Calculated properties

compound & symmetry & functional & remark & result \\
\hline
tetragonal Mg3 N1 P1 & P4/mbm, #127 & r2SCAN meta-GGA & has imaginary modes & softest phonon mode frequency (negative if unstable) -62 cm^-1; phonon cut-off frequency ν_max 652 cm^-1; maximum ωLO(Γ) 652 cm^-1 \\
tetragonal I5 In1 Sn2 & I4/mcm, #140 & r2SCAN+rVV10 & has imaginary modes & softest phonon mode frequency (negative if unstable) -30 cm^-1; phonon cut-off frequency ν_max 148 cm^-1; maximum ωLO(Γ) 147 cm^-1 \\
monoclinic Cu2 F6 Pd1 & C2/c, #15 & r2SCAN meta-GGA & has imaginary modes & softest phonon mode frequency (negative if unstable) -28 cm^-1; phonon cut-off frequency ν_max 575 cm^-1; maximum ωLO(Γ) 575 cm^-1 \\
SrAg6F8 & R-3 & r2SCAN meta-GGA & has imaginary modes & softest phonon mode frequency (negative if unstable) -13 cm^-1; phonon cut-off frequency ν_max 374 cm^-1 \\
trigonal Bi2 Mg2 Zn1 & P3m1, #156 & r2SCAN+rVV10 & has imaginary modes & softest phonon mode frequency (negative if unstable) -11 cm^-1 \\
orthorhombic F5 V1 & Pnma, #62 & r2SCAN+rVV10 & has imaginary modes & softest phonon mode frequency (negative if unstable) -42 cm^-1; phonon cut-off frequency ν_max 848 cm^-1; maximum ωLO(Γ) 848 cm^-1 \\
orthorhombic Ba1 Cl4 Pd1 & Pbcn, #60 & r2SCAN+rVV10 & has imaginary modes & softest phonon mode frequency (negative if unstable) -12 cm^-1; phonon cut-off frequency ν_max 339 cm^-1; maximum ωLO(Γ) 339 cm^-1 \\
orthorhombic Ba3 O12 Sn4 Sr1 & Pmmm, #47 & r2SCAN meta-GGA & has imaginary modes & softest phonon mode frequency (negative if unstable) -86 cm^-1; phonon cut-off frequency ν_max 782 cm^-1 \\
monoclinic Co1 F6 Sr1 & C2/m, #12 & r2SCAN+U & has imaginary modes & softest phonon mode frequency (negative if unstable) -42 cm^-1; phonon cut-off frequency ν_max 706 cm^-1; maximum ωLO(Γ) 693 cm^-1 \\
monoclinic Ca1 Ga2 O6 Te1 & C2/c, #15 & r2SCAN meta-GGA & has imaginary modes & softest phonon mode frequency (negative if unstable) -64 cm^-1; phonon cut-off frequency ν_max 797 cm^-1; maximum ωLO(Γ) 795 cm^-1 \\
hexagonal Ca1 Ni1 O3 & P6_3mc, #186 & r2SCAN+U & has imaginary modes & softest phonon mode frequency (negative if unstable) -156 cm^-1; phonon cut-off frequency ν_max 720 cm^-1 \\